First-principles data

I4/mmm Ba2ZrS4(001) on P2/c ScTaO4(010); r2SCAN+rVV10 with HSE06 band edges; valence offset (film less substrate) 2.19 eV; conduction offset (film less substrate) -2.24 eV
film of trirutile-type magnesium bismuthate (110) on tetragonal barium titanate (110); r2SCAN+rVV10 with HSE06 band edges; valence offset (film less substrate) -0.40 eV; conduction offset (film less substrate) -2.61 eV
film of B1 magnesium oxide (100) on cubic cadmium telluride (100); r2SCAN+rVV10 with HSE06 band edges; valence offset (film less substrate) -2.10 eV; conduction offset (film less substrate) 3.30 eV
film of orthorhombic aluminum tetraoxycarbide (010) on orthorhombic platinum tetrafluoride (010); r2SCAN+rVV10 with HSE06 band edges; valence offset (film less substrate) -0.180 eV; conduction offset (film less substrate) 1.73 eV
film of orthorhombic bismuth niobate (010) on anosovite-type tantalum(V) nitride (001), fit 2; r2SCAN+rVV10 with HSE06 band edges; valence offset (film less substrate) -1.63 eV; conduction offset (film less substrate) 0.273 eV
film of orthorhombic Y3TaO7(110) on cubic hafnium oxide (111); r2SCAN+rVV10 with HSE06 band edges; valence offset (film less substrate) 0.20 eV; conduction offset (film less substrate) -0.17 eV
P-4m2 InGaSb2(100) [zincblende (110)] on I4mm BaSrTi2O6(100) [perovskite (110)]; r2SCAN+rVV10 with HSE06 band edges; valence offset (film less substrate) 3.27 eV; conduction offset (film less substrate) 0.08 eV
film of cubic thallium hexachloroplatinate (100) on monoclinic Ag2SiS3(001); r2SCAN+rVV10 with HSE06 band edges; valence offset (film less substrate) -1.19 eV; conduction offset (film less substrate) -1.14 eV
film of cubic ErNiSb(110) on orthorhombic magnesium heptaboride (011); r2SCAN+rVV10 with HSE06 band edges (remark: 4f levels left out); valence offset (film less substrate) 0.762 eV; conduction offset (film less substrate) -0.994 eV
Immm CsS(101) on Pna21 CdP2(110), fit 3; r2SCAN+rVV10 with HSE06 band edges; valence offset (film less substrate) -1.09 eV; conduction offset (film less substrate) -0.509 eV
film of monoclinic arsenic telluride (100) on orthorhombic silicon diselenide (100); r2SCAN+rVV10 with HSE06 band edges; valence offset (film less substrate) 1.46 eV; conduction offset (film less substrate) -0.53 eV
film of tetragonal Zr3GeO8(001) on tetragonal zinc diphosphide (001); r2SCAN+rVV10 with HSE06 band edges; valence offset (film less substrate) -3.29 eV; conduction offset (film less substrate) 0.302 eV
film of rhombohedral ferric oxide (01-12) on corundum-type chromia(01-12), fit 2; r2SCAN+rVV10 with HSE06 band edges; valence offset (film less substrate) 0.104 eV; conduction offset (film less substrate) -0.998 eV
film of hexagonal boron nitride (0001) on half-Heusler yttrium platinum antimonide (110); r2SCAN+rVV10 with HSE06 band edges; valence offset (film less substrate) -3.89 eV; conduction offset (film less substrate) 0.99 eV
film of tetragonal InGaP2(112) [zincblende (110)] on tetragonal zinc fluoride (100); r2SCAN+rVV10 with HSE06 band edges; valence offset (film less substrate) 3.86 eV; conduction offset (film less substrate) -0.51 eV
film of hexagonal boron nitride (0001) on antifluorite potassium sulfide (111); r2SCAN+rVV10 with HSE06 band edges; valence offset (film less substrate) -2.69 eV; conduction offset (film less substrate) -0.53 eV